Calculations on Ag3 O8 P2 [P-1] with r2SCAN yield a largest spin moment within a sphere of 0.35 μB. With r2SCAN+U, we obtain for Cu2 Li2 O9 S2 [P42/m] a largest spin moment within a sphere of 0.70 μB and a best other order less best altermagnet of -1.9 meV per magnetic atom.